DFT results

Crystal, Symmetry, Method, Result
C26H18I2N2Pd, No. 2, r2SCAN+rVV10, effective hole mass along a direction 7 degrees from the crystallographic b axis 4.0 m_0; hole eff. mass (20° from bc-plane normal) 18 m_0; hole mass along an axis tilted 11° from [10−1] 42 m_0
MgB2O4, No. 15, DFT-HSE06, calculated Eg^dir 9.00 eV